Calculations on CaLa4Te5 in I4/mmm with PBEsol + spin-orbit coupling yield a temperature coefficient of resistance (TCR) at 300 K of 0.34 % per K, a specific electrical resistance at 77 K of 6.6 μΩ-cm, an electrical resistivity ρ at 300 K of a 8 nm wire oriented along the most favourable of the three axes of 43 μΩ-cm, a current-weighted electron mean free path at 300 K of 6.1 nm, a Drude scattering time τ at 300 K of 10 fs and an electronic thermal conductivity from the Wiedemann–Franz law at 300 K of 23 W m-1 K-1. Calculations on trigonal HfRh3Zn2 in P-3m1 with PBEsol + spin-orbit coupling yield a temperature coefficient of resistance (TCR) at 300 K of 0.36 % per K, a specific electrical resistance at 77 K of 1.8 μΩ-cm, an electrical resistivity ρ at 300 K of a 8 nm wire oriented along the most favourable of the three axes of 29 μΩ-cm, a current-weighted electron mean free path at 300 K of 18 nm, a Drude scattering time τ at 300 K of 30 fs and an electronic thermal conductivity from the Wiedemann–Franz law at 300 K of 66 W m-1 K-1.